Calculated properties

Compound & Symmetry & Case & Method & Remark & Result & experiment \\
\hline
Hf$_{2}$MnPd & Fm-3m, no. 225 & - & DFT (r2SCAN) & - & unscreened plasma energy of free electrons 4.56 eV; lowest plasmon 13.35 eV; plasmonic quality −ε1/ε2 at 633 nm 0.13; sunlight absorbed by an opaque piece 41 %; daylight through a 10 nm film 24 %; mean interband ε2 from 800 to 2500 nm 36 & - \\
RuAl2 & Fddd & -2% biaxial strain in the (001) plane & optB86b-vdW & - & volume 13.5 Å³ per atom & - \\
Hf4AuGeC2 & P-6m2 & - & DFT (r2SCAN) & - & lattice constant a 3.293 Å; lattice constant c 13.72 Å; density 12.98 g/cm³; mean distance to the nearest neighbour 2.430 Å; shortest distance from C to its first shell of neighbours 2.270 Å; longest distance from C to its first shell of neighbours 2.295 Å & - \\
Ba$_{2}$YAlSe$_{5}$ & P-1, no. 2 & yttrium-site zirconium & r²SCAN+rVV10 with HSE06 band edges & further charges may be stable & emission width at 300 K (hole capture at charge 0) 0.36 eV & - \\
La2Ni4Ga3 & Cmce & - & DFT (r2SCAN) & - & states at the Fermi level 0.71 per eV per atom & - \\
Rh$_{8}$CdZn$_{7}$Sb$_{8}$ & Fm-3m, no. 225 & - & r²SCAN+rVV10 & - & density 8.77 g/cm³; energy above competing phases 68 meV/atom; cohesive energy 3.81 eV/atom; states at Fermi level 0.54 per eV per atom & - \\
FeRuP$_{4}$ & P2/m, no. 10 & - & hybrid DFT (HSE06) & - & calculated least direct gap 1.72 eV; calculated band gap with spin-orbit coupling 1.14 eV & - \\
Fm-3m NbC(100) on Pmn21 Cu2ZnSiS4(110) & - & - & r²SCAN+rVV10 with HSE06 band edges & this method failed a lab check: a barrier's change between two metals on one substrate & electron barrier 1.64 eV; hole barrier 1.06 eV & - \\
Au$_{5}$Zn$_{3}$ & Cmmm, no. 65 & - & DFT (r2SCAN) & - & states at the Fermi level per eV per atom of its element (Au 5d) 0.067; states at the Fermi level per eV per atom of its element (Zn 3d) 0.004 & - \\
PdIn$_{16}$Nb$_{15}$O$_{48}$ & P1, no. 1 & - & r²SCAN+rVV10 & - & volume 15.8 Å³ per atom & - \\
film of cubic HfO$_{2}$(111) on hexagonal GaN(10-10) & - & - & r²SCAN+rVV10 with HSE06 band edges & - & valence offset (film less substrate) -1.51 eV; conduction offset (film less substrate) 0.72 eV & the interface of GaN with HfO2: valence band offset 0.3 eV (in size), conduction band offset 0.9 eV (HfO2's edge is the higher, PEALD HfO2, XPS) \\
KCuF$_{6}$ & R-3m, no. 166 & - & hybrid DFT (HSE06) & - & calculated band gap 2.56 eV & - \\
SrRuFeO$_{6}$ & P312, no. 149 & (11-20) surface, 10.1 Å thick layer & r²SCAN+rVV10 & - & surface energy 0.87 J/m² & - \\
FeTiTaO$_{6}$ & P4$_{2}$nm, no. 102 & (110) surface & r²SCAN+U & - & surface ionization energy 7.61 eV & - \\
BaHfS$_{3}$ (barium hafnium sulfide) & R-3c, no. 167 & - & DFT (r2SCAN) & - & energy above hull 7 meV/atom; cohesive energy 5.59 eV/atom; density 5.54 g/cm³; formation energy with spin-orbit coupling -2.132 eV/atom & - \\
Li$_{5}$Al$_{3}$B$_{2}$Te$_{10}$ & I-4, no. 82 & gap: own, wavelength: 532, thickness: 500 & r²SCAN with independent particles and B3LYP's gap, at long wavelengths & - & long-wave refractive index by independent particles 2.40; long-wave birefringence by independent particles 0.027 & - \\
SrCu$_{2}$(TeO$_{3}$)$_{2}$Cl$_{2}$ & P2$_{1}$, no. 4 & - & DFT (r2SCAN) & - & elastic constant (C46) 0.3 GPa & - \\
NbRuCuAl & F-43m, no. 216 & - & DFT-PBEsol & - & density of states within about 0.2 eV of the Fermi level 0.931 states/eV per atom; mean Fermi velocity 2.546 10⁵ m/s; shear modulus (Hill average) 44.84 GPa; Young's modulus (Hill average) 125.3 GPa; elastic constant C11 225.9 GPa; elastic constant C12 191.3 GPa & - \\
TaNbRu & P3m1, no. 156 & - & DFT (r2SCAN) & metallic, and in good metals electrons carry most of the heat & bulk over shear modulus 2.23; longitudinal sound speed 5.49 km/s; transverse sound speed 2.91 km/s; mean sound speed 3.25 km/s; Debye temperature 382 K; minimum lattice thermal conductivity 0.98 W/(m K) & - \\
RbSbCl6 & C2/c & - & r²SCAN+rVV10 shifted to the HSE06 gap & - & refractive index at long wavelengths 1.83; electronic permittivity 3.35; refractive index at 589 nm 1.88; birefringence at long wavelengths 0.016; birefringence at 589 nm 0.022; Abbe number 21 & - \\
Sr$_{3}$NbFe$_{2}$O$_{9}$ & P-3m1, no. 164 & - & hybrid DFT (HSE06) & - & largest spin moment on one atom 3.998 μB & - \\
LuScO3 & P63cm & - & r²SCAN+SOC & - & valence spin splitting 0.00 meV; conduction spin splitting 0.00 meV & - \\
GeTa$_{2}$C$_{2}$Sn & I-4m2, no. 119 & - & DFT-PBEsol & - & density 9.294 g/cm³; mean distance to the nearest neighbour 2.167 Å; lattice constant a 3.292 Å; lattice constant c 19.04 Å; mean distance from the Ta site to its 2 nearest neighbours 2.030 Å & - \\
Ru(0001)/Co$_{2}$MnSi(111) & - & - & r²SCAN+rVV10 & - & work of separation 4.50 J/m²; shortest distance across 2.30 Å; contact potential 0.07 eV & - \\